Computed values

- GaAs–Ge heterointerface (substrate: Ge(110)): HSE06+SOC valence band offset ΔE$_{v}$ (positive if lower in the second layer) -0.582 eV, theoretical band gap E$_{g}$ of the first layer 1.31 eV, theoretical band gap E$_{g}$ of the second layer 0.716 eV; vs measured: the interface of Ge with GaAs: valence band offset = 0.53 eV (in size)
- AlN/In0.0625Al0.625Ga0.3125N on AlN(10−10): HSE06+SOC (remark: this method failed a lab check: barrier for holes) valence band offset ΔE$_{v}$ (positive if lower in the second layer) -0.368 eV